r²SCAN run on La₄ZnIn₂ [R3̄m] finished: conventional cell volume (hexagonal axes) = 695.5 Å³, number of atoms in the cell = 21, volume per atom = 33.12 Å³
r2SCAN+rVV10 run on Au₃BiSe₄ [I4̄2m] finished: conventional cell volume = 435.6 Å³, number of formula units Z = 2
r2SCAN+U run on KBa5Fe7O16 [I-4] finished: conventional cell volume (Z = 4) = 2257 Å³
DFT-LDA run on Cu₃In [P3̄m1] finished: conventional cell volume (Z = 1) = 55.39 Å³, volume per atom = 13.85 Å³
vdW-DF-cx run on Al₄AsPN₂ [P4̄2m] finished: conventional cell volume (Z = 1) = 124.4 Å³
GGA-PBEsol run on YInSnMoS₈ [I4̄m2] finished: conventional cell volume (24 atoms) = 592.3 Å³
r²SCAN run on W3CrO12 [Cm] finished: conventional cell volume (Z = 2) = 439.1 Å³
BKS (force field) run on alpha-quartz SiO2 [P3221] finished: conventional cell volume = 114.5 Å³, number of atoms in the cell = 9
GGA-PBEsol run on La₂TiCoS₆ [Fm3̄m] finished: conventional cell volume = 754.3 Å³, number of atoms in the cell = 40
r²SCAN run on rock salt VN finished: conventional cell volume (8 atoms) = 68.92 Å³
HSE run on NbC2 [P63/mmc] finished: conventional cell volume = 108.0 Å³, number of formula units Z = 4, volume per atom = 9.002 Å³
r²SCAN run on Gd₃Co₂P₅ [I4/mmm] finished: conventional cell volume (20 atoms) = 367.8 Å³
GGA-PBEsol run on LaRhSn₂ [P2₁/m] finished: conventional cell volume = 183.7 Å³, number of formula units Z = 2, volume per atom = 22.96 Å³
GGA-PBEsol run on Cd₄S₃O [P4̄3m] finished: conventional cell volume (8 atoms) = 177.4 Å³, volume per atom = 22.18 Å³
GGA-PBEsol run on CoTa₂Ge₂ [C2/m] finished: conventional cell volume (Z = 4) = 295.6 Å³
HISS run on LaTi₂Ir₃ [P4/mmm] finished: conventional cell volume = 101.5 Å³, number of atoms in the cell = 6, volume per atom = 16.92 Å³
GGA-PBEsol run on Ge₂N₂O [Cmc2₁] finished: conventional cell volume = 277.3 Å³, number of atoms in the cell = 20
r2SCAN+rVV10 run on Hg₃CdAu₈O₁₆ [P4̄] finished: conventional cell volume = 360.4 Å³, number of formula units Z = 1
r²SCAN run on SrZnCl4 [I41/a] finished: conventional cell volume (24 atoms) = 608.6 Å³
HSE run on CdZnGe₂P₄ [I4̄] finished: conventional cell volume = 340.6 Å³, number of atoms in the cell = 16
r2SCAN+U run on CsCoCrF₆ [C2/m] finished: conventional cell volume (Z = 4) = 558.7 Å³
HSE run on SiS₂ [C2] finished: conventional cell volume (Z = 8) = 667.2 Å³, volume per atom = 27.80 Å³
rVV10 run on Mo₂CrS₂Se₄ [P3m1] (remark: not the ground state; doubtful) finished: conventional cell volume (Z = 1) = 182.3 Å³
PET-OMat-S (machine-learned potential) run on Rb₂TlBiCl₆ [Fm3̄m] finished: conventional cell volume = 1532 Å³, number of formula units Z = 4, volume per atom = 38.29 Å³